First-principles data

According to r2SCAN, EuLiAs2O7 (P1) has an energy above hull (E_hull) of 71 meV/atom, an E_coh per atom of 4.64 eV/atom and a theoretical density of 4.39 g/cm3. According to r2SCAN, Na2LiIrCl6 (R3) has an energy above hull (E_hull) of 20 meV/atom, an E_coh per atom of 3.39 eV/atom, a theoretical density of 3.21 g/cm3 and a SOC-corrected formation energy of -1.529 eV/atom.